{"compound": "barium monogermanide (BaGe)", "space_group": "Cmcm, no. 63", "method": "r²SCAN+rVV10, from the optical spectrum", "free-carrier plasma energy [eV]": 1.81}
{"compound": "B3N2As", "space_group": "I-4m2, no. 119", "system": "uniaxial [100] strain of -3%", "method": "PBEsol", "cell length c [Å]": 12.23, "crystallographic density Dx [g/cc]": 4.715, "avg. NN distance rNN [Å]": 1.675, "shortest As–X distance (X in the first shell) [Å]": 1.942, "maximum first-shell bond length around arsenic [Å]": 1.958, "mean transverse normal strain [%]": 0.448}
{"compound": "LiTlC4", "space_group": "Immm", "method": "r²SCAN+rVV10", "solar absorptance of a flat surface [%]": 38, "plasmonic quality factor −ε1/ε2 at 633 nm": 3.61, "spectral reflectance at 633 nm [%]": 64, "absolute reflectance anisotropy between polarizations at 633 nm [points]": 80}
{"compound": "Mg2CdZnO4", "space_group": "P4/mmm, no. 123", "method": "mBJ", "remark": "doubtful", "harmonic average of the effective mass of holes over crystal directions [m₀]": 0.819}